Computed values

When monoclinic NiCo<sub>2</sub>Ru<sub>2</sub> (No. 10) (-3% biaxial strain in the (001) plane) is calculated with PBEsol+DMFT, the electronic heat capacity coefficient γ is 55.05 mJ/(mol K²).
We ran DFT (r2SCAN) on Ir3B2 (Imma) and found that its energy above hull is 2 meV/atom, its cohesive energy is 6.99 eV/atom, its states at Fermi level is 0.30 per eV per atom, its unenhanced Sommerfeld coefficient is 3.55 mJ/(mol K²), its density is 16.97 g/cm³ and its formation energy with spin-orbit coupling is -0.216 eV/atom.
We ran DFT (r2SCAN) on tetragonal ordered Hf<sub>3</sub>In<sub>0.5</sub>Ga<sub>0.5</sub> (No. 123) and found that its energy above hull is 51 meV/atom, its cohesive energy is 5.64 eV/atom, its states at Fermi level is 0.71 per eV per atom, its unenhanced Sommerfeld coefficient is 6.64 mJ/(mol K²), its density is 12.62 g/cm³ and its formation energy with spin-orbit coupling is -0.214 eV/atom.
When orthorhombic Ga<sub>2</sub>Ba<sub>5</sub>Si<sub>2</sub> (No. 46) is calculated with DFT (r2SCAN), the energy above hull is 111 meV/atom, the cohesive energy is 3.18 eV/atom, the states at Fermi level is 0.47 per eV per atom, the unenhanced Sommerfeld coefficient is 10.08 mJ/(mol K²) and the density is 4.45 g/cm³.
We ran DFT (r2SCAN) on Pt2RhSb (Cmmm) and found that its energy above hull is 83 meV/atom, its cohesive energy is 5.03 eV/atom, its states at Fermi level is 0.32 per eV per atom, its unenhanced Sommerfeld coefficient is 3.04 mJ/(mol K²), its density is 15.59 g/cm³ and its formation energy with spin-orbit coupling is -0.168 eV/atom.
When monoclinic Fe<sub>2</sub>ZnSe<sub>4</sub> (No. 12) is calculated with PBEsol+DMFT, the electronic heat capacity coefficient γ is 38.864 mJ/(mol K²).
When trigonal ordered Hf<sub>0.75</sub>Ti<sub>0.25</sub>P (No. 156) is calculated with DFT (r2SCAN), the energy above hull is 5 meV/atom, the cohesive energy is 6.07 eV/atom, the states at Fermi level is 0.30 per eV per atom, the unenhanced Sommerfeld coefficient is 1.44 mJ/(mol K²), the density is 8.45 g/cm³ and the formation energy with spin-orbit coupling is -1.400 eV/atom.
We ran r2SCAN+rVV10 on amorphous Ta<sub>0.84</sub>Ba<sub>0.16</sub>O<sub>2.26</sub> (remark: a learned potential made the glass) and found that its vibrational entropy at 300 K is 2.62 k_B per atom and its zero-point energy is 68.7 meV/atom.